Simulation summary

r²SCAN+D3(BJ) predicts that alpha-Sn (Fd-3m) has a density of states N(E) averaged over approximately E<sub>F</sub> ± 0.2 eV of 0.026 states/eV per atom.
r²SCAN gives Ba<sub>5</sub>GeSi<sub>2</sub> (I4/mcm) an atomic volume of 37.7 Å³ per atom.
r²SCAN gives Ca2Sn3O8 (P63mc) a Kurtz–Perry effective second-harmonic generation coefficient d<sub>KP</sub> of 0.86 pm/V, a max. d<sub>SHG</sub> (all polarizations parallel) of 2.10 pm/V and a Miller's delta of 0.058 pm/V.
MACE-MPA-0 (machine-learned potential) predicts that ZrW<sub>2</sub>MoSi<sub>4</sub> (C2/m) (remark: doubtful: it relaxed to a cell whose proportions differ from the given one's by over 8%) has a min. optical phonon freq. at Γ (imag. as negative) of -127.6 cm-1.
r²SCAN+U+rVV10 predicts that (NH<sub>4</sub>)<sub>3</sub>Fe(PO<sub>3</sub>F)<sub>2</sub>F<sub>2</sub> (P2<sub>1</sub>/m) has a convex hull distance ΔE<sub>hull</sub> of 0.0 meV atom⁻¹ and a crystal density of 2.35 g/cm3.
r²SCAN with HSE06 band edges predicts that O on F's site in RhF3 (R-3c) has a (0/-1) thermodynamic transition level above the valence band edge of 2.59 eV and a (0/-1) thermodynamic transition level below the conduction band edge of 0.56 eV.
r²SCAN gives Mg2In3Sn (Fmmm) a DOS at E<sub>F</sub> with SOC of 0.35 per eV per atom.
r²SCAN gives La<sub>2</sub>Cu<sub>5</sub>Au<sub>5</sub> (Pmmm) an unscreened Drude ħω_p of 4.98 eV, a smallest principal value of unscreened ħω_p of 3.85 eV, a −ε<sub>1</sub>/ε<sub>2</sub> at 633 nm of 0.45, a solar absorptance of an opaque sample of 35 %, a T<sub>lum</sub> (film thickness 10 nm) of 40 % and a spectral extent of optical hyperbolicity of 0.00 eV.
r²SCAN+rVV10 gives MgSb<sub>5</sub> (P-3m1) an atomic volume of 29.7 Å³ per atom.
r²SCAN predicts that NaMg<sub>5</sub>CdInO<sub>8</sub> (Immm) has an E<sub>form</sub> of -2.41 eV/atom.
r²SCAN predicts that Mg<sub>8</sub>AuAl<sub>2</sub> (Immm) has a mean Bader charge on magnesium atoms of 1.41 e, a mean Bader charge on gold atoms of -4.14 e and a mean Bader charge on aluminum atoms of -3.57 e.
r²SCAN+rVV10 predicts that BaBi<sub>2</sub>S<sub>4</sub> (Cmcm) has a modulus of the bismuth nuclear quadrupole coupling e²Qq/h of 134 MHz and a highest zero-field quadrupole resonance frequency of the Bi nuclei of 22.3 MHz.
r²SCAN predicts that La<sub>4</sub>O<sub>4</sub>Se<sub>2</sub>S (Amm2) (remark: signs depend on the cell's orientation) has a SHG coefficient d<sub>31</sub> of -32.6 pm/V, a SHG coefficient d<sub>33</sub> of -1.73 pm/V and a SHG coefficient d<sub>32</sub> of 0.50 pm/V.
r²SCAN predicts that RuIr5Ga4 (P4/mmm) has an E<sub>form</sub> of -0.29 eV/atom.
r²SCAN predicts that YAgAu (I4mm) has an atomic volume of 21.0 Å³ per atom.
r²SCAN+U+rVV10 shifted to the HSE06 gap gives MgMn2Br6 (C2/m) an index of refraction at 589 nm for light polarized 36° from the c-axis of 1.92, an index of refraction along b at a wavelength of 589 nm of 1.96 and a refractive index for 589 nm light polarised at an angle of 49° to the a-axis of 1.96.
r²SCAN gives NiPd<sub>6</sub>Cu<sub>2</sub> (Fmmm) a theoretical energy gap of 0.00 eV.
DD-RSH-CAM gives F on Te's site in In2Te3 (I41md) (site 8b at 0 0.24 0.23) a (+1/-1) thermodynamic transition level above the valence band edge of 1.20 eV and a (+1/-1) thermodynamic transition level below the conduction band edge of 1.11 eV.
r²SCAN predicts that RhAuZn4 (Immm) has an electric field gradient V<sub>zz</sub> at Rh of -2.22 ×10²¹ V/m², an asymmetry parameter η of the Rh EFG tensor of 0.80, an electric field gradient V<sub>zz</sub> at Zn of 4.29 ×10²¹ V/m², an asymmetry parameter η of the Zn EFG tensor of 0.09, a modulus of the zinc nuclear quadrupole coupling e²Qq/h of 12.6 MHz and a highest zero-field quadrupole resonance frequency of the Zn nuclei of 3.79 MHz.
r²SCAN+rVV10 predicts that Mg2In2SeS4 (P-3m1) (at 600 K) has a phonon frequency below which 50% of the heat is carried for a grain size of 100 nm of 69 cm-1 and a phonon frequency below which 90% of the heat is carried for a grain size of 100 nm of 116 cm-1.
r²SCAN + SOC predicts that MnTi2Te6 (C2/m) has a Mn orbital moment for magnetization along the b axis of 0.060 Bohr magnetons and a Ti orbital moment for magnetization along the b axis of -0.003 Bohr magnetons.
r²SCAN+rVV10 gives non-crystalline La<sub>10.9</sub>Zr<sub>10.9</sub>Y<sub>7.1</sub>Ta<sub>6.3</sub>O<sub>64.7</sub> (remark: a learned potential made the glass) an electronic dielectric constant of 4.30 and an ε<sub>s</sub> of 23.5.
r²SCAN predicts that Mg3Ni2In (Fd-3m) has a spectral position of the reflectivity minimum of 480 nm and a R<sub>min</sub> at the reflectivity dip of 57 %.
rev-vdW-DF2 gives Ca<sub>3</sub>Y<sub>3</sub>Bi<sub>2</sub>Se<sub>4</sub> (P-3m1) an atomic volume of 27.1 Å³ per atom.